DFT results

La6TiGe2S14 (P3) by r²SCAN → ab-plane hole mass 45 m₀
CaMnGe2 (P21/m) by r²SCAN → principal EFG component Vzz at the Ca site -1.02 ×10²¹ V/m², Ca-site field-gradient asymmetry parameter 0.56, magnitude of e²qQ/h at the Ca site 1.01 MHz, highest zero-field quadrupole resonance frequency of the Ca nuclei 0.209 MHz, principal EFG component Vzz at the Mn site -4.01 ×10²¹ V/m², Mn-site field-gradient asymmetry parameter 0.77
NiAuSn4 (P21/c) by r²SCAN → electronic DOS at the Fermi energy 0.38 per eV per atom
Bi2Te3-type In2Te3 (R-3m) by r2SCAN with spin–orbit coupling (remark: The undoped crystal's own electrons and holes change the coefficient by 10 μV/K or more up to 10²¹ per cm³ at 300 K, up to 10²¹ at 600 K and up to 10²¹ at 900 K, and the second set's often at heavier doping and lower temperature too. Those values hang on the overlap, and on giving electrons and holes the same relaxation time. r2SCAN can close a real gap. HSE06 gives these bands no gap) → Seebeck coefficient S of the undoped material at 300 K 4 uV/K, Seebeck coefficient S of the undoped material at 600 K 5 uV/K, Seebeck coefficient S of the undoped material at 900 K 2 uV/K